DFT results

Task: estimate the r²SCAN result for NiHf11O24 [P-1].
Answer: conventional cell volume (72 atoms) 819.4 Å³

Q: What does LDA give for MgCd$_2$S$_3$ [Immm, #71]?
A: The conventional cell volume (Z = 2) is 221.9 Å³ and the volume per atom is 18.49 Å³.